Calculated properties

TiSn4O10 in P-1, (112) surface, ending in 5 O over Ti2Sn8O10, from the bulk band edges by r²SCAN → surface EA 5.2 eV
SrMn(CO3)2(10-14) in R-3, No. 148, terminated by O over O and SrMnC2O2, from the bulk band edges by r2SCAN+U → surface EA 1.1 eV
2H-BaNiO3(20-21), terminated by half a layer of Ni over O, from the bulk band edges by r2SCAN+U → surface EA 3.8 eV
LaSb3O9(100) in Cmcm, No. 63, terminated by 2 O over LaSb3O5, from the bulk band edges by HSE06 → surface EA 5.1 eV
La3BO3N2(101) in Pnma, No. 62, terminated by LaN over O, from the bulk band edges by r²SCAN → surface EA 2.0 eV
KCO2H(100) in Cmcm, No. 63, d_slab = 8.8 Å by LDA → surface EA 3.1 eV
MgAgAs-type ErPtSb(311), terminated by half a layer of Er over Pt, from the bulk band edges by HSE06 (remark: 4f levels left out) → surface EA 2.9 eV
AgZn2AlTe4(110) in I-42m, No. 121, terminated by AgAlTe2 over Te, from the bulk band edges by r2SCAN+rVV10 → surface EA 3.7 eV